Simulation summary

r²SCAN+U predicts that Sr2MnTeO6 (#14) has a distance to the next valence band of its spin of 0.62 eV. r²SCAN predicts that Rb4LiCu3F12 (#139) has a distance to the next valence band of its spin of 0.00 eV. r²SCAN gives SrPd2F8 (C2/m) a distance to the next valence band of its spin of 0.00 eV. r²SCAN+U predicts that Mn2Ge2O7 (C2/m) has a distance to the next valence band of its spin of 0.53 eV. r²SCAN gives K4Cu4OCl10 (#15) a distance to the next valence band of its spin of 0.00 eV. r²SCAN predicts that Na2ReF7 (C2/c) has a distance to the next valence band of its spin of 0.01 eV. r²SCAN+rVV10 predicts that CsCu2SnCl8 (P-1) has a distance to the next valence band of its spin of 0.45 eV. r²SCAN+U predicts that RbYbCoO3 (#63) has a distance to the next valence band of its spin of 0.11 eV. r²SCAN predicts that TlAg2(CO3)2 (#2) has a distance to the next valence band of its spin of 0.06 eV. r²SCAN predicts that LiBiCuO3 (#2) has a distance to the next valence band of its spin of 0.18 eV. r²SCAN gives KCmS4 (#125) a distance to the next valence band of its spin of 0.59 eV. r²SCAN gives AgScPuS4 (#74) a distance to the next valence band of its spin of 0.22 eV.